Calculated properties

According to DFT-r2SCAN, tetragonal RhPd12Au3 (P4/mmm, #123) has an energy above hull of 16 meV/atom, a cohesive energy of 4.08 eV/atom, a states at Fermi level of 1.05 per eV per atom, an unenhanced Sommerfeld coefficient of 39.7 mJ/(mol K²), a density of 13.3 g/cm³ and a formation energy with spin-orbit coupling of -0.032 eV/atom.

According to DFT-r2SCAN, rhombohedral BaMgPtAg (R3m, #160) has an energy above hull of 62 meV/atom, a cohesive energy of 3.64 eV/atom, a states at Fermi level of 0.31 per eV per atom, an unenhanced Sommerfeld coefficient of 2.88 mJ/(mol K²), a density of 7.36 g/cm³ and a formation energy with spin-orbit coupling of -0.537 eV/atom.